DFT-r2SCAN gives Hf3 Mg1 Pd4 (P4/mmm) a R(450 nm) of 31 %, a R(550 nm) of 38 %, a R(633 nm) of 51 % and a R(650 nm) of 55 %. DFT-r2SCAN predicts that Cr1 Rh2 Ru1 (I4/mmm) has a R(450 nm) of 67 %, a R(550 nm) of 72 %, a R(633 nm) of 74 % and a R(650 nm) of 75 %. r2SCAN+rVV10 gives Ca2 La1 Si2 Zn2 (R-3m) a R(450 nm) of 43 %, a R(550 nm) of 46 %, a R(633 nm) of 48 % and a R(650 nm) of 48 %. DFT-r2SCAN predicts that Ga1 Pt2 Sc6 (Immm) has a R(450 nm) of 46 %, a R(550 nm) of 52 %, a R(633 nm) of 55 % and a R(650 nm) of 56 %.